Calculated properties

Q: What does r2SCAN with HSE06 band edges give for SiGe(001) contacted by V2H (remark: this method failed its lab check)?
A: The ΦBn is 0.61 eV and the ΦBp is 0.42 eV.

Task: estimate the r2SCAN+rVV10 with HSE06 band edges result for the NiAl(110)–MoSe2 monolayer interface (remark: this method failed a lab check: a barrier's change between two contacts, against spectra).
Answer: ΦBn 0.678 eV and ΦBp 1.13 eV

Q: What does r2SCAN with HSE06 band edges give for GaAs(001) contacted by V3Si (remark: this method failed a lab check: a barrier's change between two contacts on one III–V crystal; this method failed a lab check: a barrier's change between two nitrides or other such compounds on Si or Ge)?
A: The ΦBn is 0.67 eV and the ΦBp is 0.55 eV.

Task: estimate the r2SCAN+rVV10 with HSE06 band edges result for the hexagonal Hf(0001)/trigonal SrSb2O6(11-20) interface (remark: this method failed a lab check: a barrier's change between two metals on one substrate).
Answer: ΦBn 0.462 eV and ΦBp 4.39 eV

Q: What does r2SCAN+rVV10 with HSE06 band edges give for the hexagonal ZrB2(0001)/hexagonal WS2(0001) interface (remark: this method failed a lab check: a barrier's change between two metals on one substrate)?
A: The ΦBn is 0.58 eV and the ΦBp is 0.92 eV.

Task: estimate the r2SCAN+rVV10 with HSE06 band edges result for the cubic NbN(100)/hexagonal MoS2(0001) interface (remark: this method failed a lab check: a barrier's change between two metals on one substrate).
Answer: ΦBn 0.34 eV and ΦBp 1.10 eV

Q: What does r2SCAN+rVV10 with HSE06 band edges give for P42/mnm TaO2(100) on R-3m RbHoS2(10-14) (remark: this method failed a lab check: a barrier's change between two metals on one substrate; 4f levels left out)?
A: The ΦBn is 1.10 eV and the ΦBp is 2.05 eV.

Task: estimate the r2SCAN with HSE06 band edges result for Ga2AsSb(110) contacted by VPt2 (remark: this method failed its lab check).
Answer: ΦBn 0.18 eV and ΦBp 0.23 eV

Task: estimate the r2SCAN+rVV10 with HSE06 band edges result for the cubic LuPd(110)/tetragonal Ba2HfS4(001) interface (remark: this method failed a lab check: a barrier's change between two metals on one substrate).
Answer: ΦBn -0.817 eV and ΦBp 2.44 eV

Q: What does r2SCAN+rVV10 with HSE06 band edges give for the anti-ThCr2Si2-type Gd2BiO2(101)/X1-La2SiO5(100) interface (remark: this method failed a lab check: a barrier's change between two metals on one substrate; 4f levels left out)?
A: The ΦBn is 2.12 eV and the ΦBp is 4.12 eV.

Task: estimate the r2SCAN with hybrid band edges result for an Er2Hf2O7/GaN stack (remark: a learned potential made the glass; this method failed a lab check: barrier for electrons; 4f levels left out).
Answer: CBM of Er2Hf2O7 relative to GaN 1.715 eV

Task: estimate the r2SCAN with HSE06 band edges result for CdSe(000-1) contacted by Pd2Si (remark: this method failed a lab check: a barrier's change between two contacts on one III–V crystal; this method failed a lab check: a barrier's change between two nitrides or other such compounds on Si or Ge).
Answer: ΦBn 0.167 eV and ΦBp 1.25 eV

Q: What does r2SCAN+rVV10 with HSE06 band edges give for the fcc Rh(100)/stannite Cu2CdSnTe4(001) interface (remark: this method failed a lab check: a barrier's change between two metals on one substrate)?
A: The ΦBn is 0.35 eV and the ΦBp is 0.16 eV.

Q: What does r2SCAN with HSE06 band edges give for Ge(111) contacted by Hf5Ge3?
A: The ΦBn is 0.489 eV and the ΦBp is 0.163 eV.

Q: What does r2SCAN+rVV10 with HSE06 band edges give for the hexagonal Ta4AlC3(0001)/orthorhombic Sr2PdO3(001) interface (remark: this method failed a lab check: a barrier's change between two metals on one substrate)?
A: The ΦBn is 0.65 eV and the ΦBp is 1.38 eV.

Task: estimate the HSE06 result for O interstitial at the NiGe(010)/Ge(001) interface (at a coverage of 1.55 × 10¹⁴ atoms cm⁻²) (remark: another sort of site lies lower; an idealized interface; the same calculation in r2SCAN failed its lab check).
Answer: barrier height for electrons (ΦB,n) 0.59 eV and valence-band Schottky barrier 0.16 eV

Task: estimate the r2SCAN with HSE06 band edges result for Si(111) contacted by Be.
Answer: ΦBn 0.761 eV and ΦBp 0.358 eV
Experiment gives Be on Si a Schottky barrier for electrons of 0.75 eV (lightly doped n-type, diode saturation current) and a Schottky barrier for holes of 0.56 eV (p-type).

Task: estimate the r2SCAN with HSE06 band edges result for CoSi on diamond(110) (remark: this method failed its lab check).
Answer: ΦBn 4.26 eV and ΦBp 1.04 eV

Q: What does r2SCAN with HSE06 band edges give for InAlAs2(001) contacted by Hf2Ni (remark: this method failed its lab check)?
A: The ΦBn is 0.63 eV and the ΦBp is 0.73 eV.

Task: estimate the r2SCAN+rVV10 with HSE06 band edges result for the NbS2–WSe2 monolayer interface (remark: this method failed a lab check: a barrier's change between two contacts, against spectra).
Answer: ΦBn 1.91 eV and ΦBp -0.157 eV

Q: What does r2SCAN with HSE06 band edges give for GaP(001) contacted by HfGe2 (remark: this method failed a lab check: a barrier's change between two contacts on one III–V crystal; this method failed a lab check: a barrier's change between two nitrides or other such compounds on Si or Ge)?
A: The ΦBn is 0.97 eV and the ΦBp is 1.26 eV.

Q: What does r2SCAN with HSE06 band edges give for ZnS(110) contacted by Ti5Si3 (remark: this method failed a lab check: a barrier's change between two contacts on one III–V crystal; this method failed a lab check: a barrier's change between two nitrides or other such compounds on Si or Ge)?
A: The ΦBn is 1.18 eV and the ΦBp is 2.18 eV.

Task: estimate the r2SCAN with HSE06 band edges result for diamond(111) contacted by WB2 (remark: this method failed its lab check).
Answer: ΦBn 4.75 eV and ΦBp 0.55 eV

Q: What does r2SCAN+rVV10 with HSE06 band edges give for the monoclinic TaSb2(20-1)/cubic SrSe(100) interface (remark: this method failed a lab check: a barrier's change between two metals on one substrate)?
A: The ΦBn is 2.02 eV and the ΦBp is 0.92 eV.